When a NiAu₂Sn₄(001) slab (C2/m, monoclinic) (5.8 Å slab) is calculated with PBEsol+DMFT, the largest lasting moment of a d shell in the paramagnet is 0.077 μB, the largest instantaneous moment of a d shell is 0.962 μB and the mass enhancement of the quasiparticles is 1.056. We ran DFT-HSE06 on a F dopant on an O site (F(O)) in ceria (CeO₂) (remark: further charges may be stable) and found that its emission width at 300 K (hole capture at charge 0) is 0.55 eV. We ran DFT-HSE06 on Ag₂MgPdF₆ (C2/m, monoclinic) and found that its calculated least direct gap is 3.29 eV and its calculated band gap with spin-orbit coupling is 3.19 eV. When Rh₂ZnAl (Fm-3m, cubic) (+2% strain applied along the [001] axis) is calculated with MACE-MPA-0 (machine-learned potential), the lowest optical phonon at the zone centre (negative if imaginary) is 174.5 cm⁻¹. When As vacancy in In4As3P (Pmm2) (site 1c at 0.5 0 0.25) is calculated with r2SCAN+rVV10 with HSE06 band edges, the zero phonon line (electron capture at charge +3) is 0.42 eV, the relaxation energy (electron capture at charge +3) is 0.45 eV, the mean phonon energy (electron capture at charge +3) is 8 meV, the lower bound on the Huang Rhys factor (electron capture at charge +3) is 54.2 and the classical barrier to nonradiative capture (electron capture at charge +3) is 0.00 eV. We ran DFT-r2SCAN on Na₅GeP₃ (P2₁/c, monoclinic) and found that its elastic constant (C46) is -0.8 GPa. When ordered Cd₀.₅Mg₀.₅Se (P3m1, trigonal) (shear strain of +3.6% between the [11-20] and [1-100] directions) is calculated with HSE06@PBE, the calculated band gap is 2.0 eV. We ran DFT-r2SCAN on a ZnGeO₃ ilmenite(10-14) slab (O-terminated, with 2 O beneath) and found that its surface energy is 1.2 J/m². When FeNi₂ (Immm, orthorhombic) is calculated with DFT-r2SCAN, the absorption of a small sphere in water (400 to 700 nm) is 12 μm²/μm³ and the absorption of a small sphere in water (700 to 1350 nm) is 4.3 μm²/μm³. When a TcFe₄(117) slab (Fmmm, orthorhombic) is calculated with DFT-r2SCAN, the surface energy is 2.6 J/m². We ran DFT-r2SCAN on a Heusler ScPd₂Ga(111) slab (terminated by half a plane of Pd, with Sc beneath and, on the other side, terminated by half a plane of Pd, with Ga beneath) and found that its mean surface energy is 1.51 J/m² and its mean tensile surface stress averaged over directions is 1.4 N/m. When a-CH (atomic ratio C:H = 80:20, mass density 2.796 g cm⁻³) is calculated with r2SCAN+rVV10 (remark: a learned potential made the glass; the glass is under strong stress), the harmonic heat capacity (500 K) is 1.33 J/(g K) and the harmonic heat capacity (600 K) is 1.55 J/(g K). When YAg₂Zn₂ (I4/mmm, tetragonal) is calculated with DFT-r2SCAN, the density of states within about 0.2 eV of the Fermi level is 0.494 states/eV per atom. We ran r2SCAN + spin-orbit coupling on n-type carriers in AgGaGeSe₄ (I-4, tetragonal) and found that its Seebeck coefficient at 600 K (doping 1e+18 per cm³) is -446 μV/K, its Seebeck coefficient at 600 K (doping 1e+19 per cm³) is -263 μV/K, its Seebeck coefficient at 600 K (doping 1e+20 per cm³) is -154 μV/K and its Seebeck coefficient at 600 K (doping 1e+21 per cm³) is -91 μV/K. We ran DFT-r2SCAN on NbO(PO₄) (Pna2₁, orthorhombic) and found that its largest Pockels coefficient is 2.85 pm/V, its largest n3r is 21.1 pm/V and its largest n3r over the permittivity along the field is 0.44 pm/V. We ran DFT-PBEsol on SrMgS₂O₈ (P-3m1, trigonal) (remark: doubtful) and found that its hole mass (harmonic mean over directions) is 2.320 m_e.